r2SCAN+rVV10 with independent particles and r2SCAN+rVV10's gap, at 2000 nm gives orthorhombic CsHgSbSe3 [Cmcm, No. 63] (gap: own, wavelength: 2000, thickness: 500) a real refractive index (2000 nm) of 3.74 and a birefringence Δn at 2000 nm of 1.873.